Ca2MgSn2 (space group No. 127)
functional: r²SCAN
μ_Ca: 0.03 μ_B
μ_Mg: 0.03 μ_B

TiTcO4 (space group No. 113)
functional: r²SCAN
volume: 10.8 A^3/atom

HgZnTe2 (space group No. 31), negative charge carriers (e⁻)
functional: r²SCAN + spin-orbit coupling
remark: The undoped crystal's own electrons and holes change the coefficient by 10 μV/K or more up to 10¹⁸ per cm³ at 900 K, and the second set's often at heavier doping and lower temperature too. Those values hang on the gap, and on giving electrons and holes the same relaxation time. r2SCAN usually makes a gap too narrow. HSE06 gives these bands a gap of 0.72 eV
S (600 K, doping 1e+18 cm⁻³): -215 μV K⁻¹
S (600 K, doping 1e+19 cm⁻³): -88 μV K⁻¹

La2IrAu3Al4 (space group No. 115)
functional: r²SCAN
mean Bader charge on lanthanum atoms: 1.61 e
mean Bader charge on iridium atoms: -2.24 e
mean Bader charge on gold atoms: -2.54 e
mean Bader charge on aluminum atoms: 1.66 e

Sc3AlO6(21-31) (space group No. 148)
functional: r²SCAN
surface energy: 1.50 J/m2

IrRuPt2O8 (space group Immm)
functional: PBEsol
remark: doubtful
volume: 10.6 A^3/atom

K2Ca(SO4)2·H2O (space group P21/m), (001) surface, ending in O over O and S
functional: r²SCAN
surface energy: 0.27 J/m2

Ac2Ga2Te (space group No. 166)
functional: r²SCAN+D4
E_form: -1.22 eV atom⁻¹

LaPt2(100) [Fd-3m] on an Ir3Si4(100) [Pnma] substrate
functional: r²SCAN+rVV10
interface separation energy: 3.25 J/m2
shortest nearest-neighbour distance across the interface: 2.29 Å
contact potential difference: -0.49 eV

In4Au3SnBi (space group No. 156), Ge-on-In substitution (Ge_{In}) (site 4 of 4), 1-in-16 replacement
functional: rev-vdW-DF2
remark: doubtful: it includes the strain energy of another functional's geometry
ΔE_sub: 0.44 eV

KClO3 (space group Pnma), (011) surface, ending in O over O and Cl
functional: r²SCAN
surface energy: 0.20 J/m2

TiZrNiSi3 (space group Amm2)
functional: MACE-MPA-0 (machine-learned potential)
volume: 15.3 A^3/atom